Calculated properties

compound & space group & system & theory & remark & result \\
\hline
Y$_{3}$Zn$_{4}$Sn$_{2}$ & C2/m & - & r²SCAN & - & tin 5p occupation number per atom 3.6; normalized first moment of the occupied Sn 5p projected density of states about E$_{F}$ -2.42 eV \\
Na4Fe(As3O9)2·4H2O & P-1 & - & r²SCAN+U & - & theoretical density 3.26 g cm⁻³; decomposition energy ΔE$_{d}$ (compound minus competing phases) 34 meV atom⁻¹ \\
Ba$_{2}$SrO$_{3}$ & Immm & V$_{O}$ defect, site 4j at 0.5 0 0.15, in the growth that favours it most & r²SCAN with HSE06 band edges & further charges may be stable & formation energy E$_{f}$ of the defect with charge +2 for a Fermi level at the top of the valence band -4.68 eV; formation energy E$_{f}$ of the defect with charge +1 for a Fermi level at the top of the valence band -2.48 eV \\
Bi2Si3O9 & P63/m & O vacancy, site 6h at 0.06 0.81 0.25, in the growth that favours it most & r²SCAN with HSE06 band edges & further charges may be stable & defect formation energy at mid-gap 3.43 eV \\
CuZnAuSiTe$_{4}$ & I$\bar{4}$ & - & HSE06 & - & calculated minimum direct band gap 0.76 eV; calculated energy gap including spin-orbit interaction 0.53 eV \\
Sr$_{2}$MnUO$_{6}$ & P2$_{1}$/c & - & r²SCAN+U & - & rms vibrational amplitude of strontium along a single axis at T = 298 K 0.090 Å; rms vibrational amplitude of manganese along a single axis at T = 298 K 0.076 Å; rms vibrational amplitude of uranium along a single axis at T = 298 K 0.061 Å; rms vibrational amplitude of oxygen along a single axis at T = 298 K 0.098 Å \\
Ti$_{2}$FeIr$_{2}$CuGa$_{2}$ & P$\bar{4}$m2 & P-4m2 order with 100% unlike pairs & r²SCAN & doubtful & near-E$_{F}$ spin polarization 19.79 %; highest spin moment of any atom 1.595 μ_B \\
RaSrSmCu$_{3}$O$_{6}$ & P4mm & - & r²SCAN & - & atomic volume 14.8 Å³/atom \\
Tl$_{2}$AgBrCl$_{3}$ & Amm2 & - & r²SCAN+rVV10 & - & hole effective mass along [100] 0.44 m_e; effective mass of holes in the b direction 0.47 m_e; hole effective mass along c 0.76 m_e \\
Li3CeBi2 & P-3m1 & - & HISS & - & magnetization M 0.17 μB per atom \\
NaGdF$_{4}$ & I4$_{1}$/amd & - & r²SCAN & - & minimum Gd–F interatomic distance 2.32 Å; minimum Na–F interatomic distance 2.41 Å \\
Mo$_{2}$IrB$_{2}$ & Pnnm & - & r²SCAN & - & ⟨V$_{Bader}$⟩(Mo) 12.1 Å³; ⟨V$_{Bader}$⟩(Ir) 16.6 Å³; ⟨V$_{Bader}$⟩(B) 7.5 Å³ \\
ScMn$_{6}$Sn$_{6}$ & P6/mmm & (10$\bar{1}$1) surface, terminated by 2 Sn over 3 Mn & r²SCAN & - & specific surface energy 0.95 J m⁻² \\
CoI$_{3}$ & R$\bar{3}$ & at 4.5 GPa & r²SCAN+rVV10 & - & softest optical mode frequency at q = 0 (negative if unstable) 72.94 cm-1 \\
Ti5Ta2Pd & Fmm2 & - & r²SCAN & - & paramagnetic Curie–Weiss temperature 13 K \\
Zr5Co2Ir & I4/mcm & - & r²SCAN & - & NN Co–Co separation 2.42 Å; minimum Zr–Co interatomic distance 2.59 Å; minimum Zr–Ir interatomic distance 2.83 Å \\
BeCdSi$_{2}$As$_{4}$ & I$\bar{4}$ & - & r²SCAN & - & rigidity modulus 46 GPa; E 115 GPa \\
RbAgSnTe$_{3}$ & P2$_{1}$/m & - & r²SCAN+rVV10 & - & principal component of the electric field gradient at the rubidium site -1.95 ×10²¹ V/m²; η$_{Q}$(Rb) 0.40; abs(C$_{Q}$) for Rb 6.31 MHz; highest NQR transition frequency for Rb 3.24 MHz; principal component of the electric field gradient at the silver site 1.23 ×10²¹ V/m²; η$_{Q}$(Ag) 0.04 \\
Cu$_{2}$MoO$_{5}$ & C2/m & - & r²SCAN & without LO-TO splitting & maximum zone-center phonon frequency (no LO-TO splitting) 934 cm-1 \\
MnCr$_{2}$TaO$_{8}$ & Cmmm & - & r²SCAN+U & - & hole effective mass along c 1.8 m_e; hole effective mass along [100] 4.3 m_e; effective mass of holes in the b direction 4.8 m_e \\
LiRh$_{2}$Ge & Fm$\bar{3}$m & - & r²SCAN & - & 400–700 nm absorption cross section per volume of a sphere in water in the small-particle limit 18 μm²/μm³; 700–1350 nm absorption cross section per volume of a sphere in water in the small-particle limit 8.0 μm²/μm³ \\
In$_{4}$SbS$_{8}$ & Cm & - & G₀W₀@r²SCAN & - & band narrowing at E$_{F}$ from r2SCAN to G0W0 -26 %; G0W0 occupied bandwidth (r2SCAN starting point) 7.08 eV; quasiparticle renormalization factor Z at E$_{F}$ from G₀W₀ on top of r²SCAN 0.646 \\
Chevrel-type NpMo$_{6}$Se$_{8}$ & - & - & r²SCAN & - & magnitude of the Np spin magnetic moment with spin-orbit coupling 3.59 μ_B \\
Ti5Ga2N & I4/mmm & (110) surface & r²SCAN & - & specific surface energy 1.73 J m⁻² \\
Li$_{2}$ZrP$_{2}$ & P$\bar{3}$m1 & - & r²SCAN & - & position of the reflectivity dip 430 nm; R at the reflectance dip 23 % \\
ordered Cd$_{0.5}$Hg$_{0.5}$Se$_{0.75}$Te$_{0.25}$ & P3m1 & - & r²SCAN & without LO-TO splitting & maximum zone-center phonon frequency (no LO-TO splitting) 187 cm-1 \\
Cs$_{2}$HgSe$_{2}$ & Pbam & - & vdW-DF-cx & - & ΔE$_{f}$ -0.91 eV per atom \\
ZnAl$_{2}$SnAs$_{4}$ & I$\bar{4}$ & temperature: 300, bands: hse06, carriers: electrons, doping: 19 & perturbation theory (r²SCAN) & - & AMSET input high-frequency relative permittivity 10.2 \\
Y2CrFe & R3m & - & r²SCAN + SOC & - & orbital moment μ$_{L}$ of Fe for spins parallel to the c axis 0.032 μ_B \\
CaPu$_{2}$F$_{11}$ & Ibam & - & r²SCAN+U & - & saturation magnetization 0.35 T \\
La$_{2}$Ga$_{3}$Sn$_{3}$ & Pmmm & - & r²SCAN & - & reflectivity (450 nm) 67 %; reflectivity (550 nm) 72 %; reflectivity (633 nm) 73 %; reflectivity (650 nm) 73 % \\
Na3OsO4(OH)2 & P21/m & 189Os Mössbauer spectrum & r²SCAN & - & δ(Os) relative to the ¹⁸⁹Ir source -2.07 mm/s \\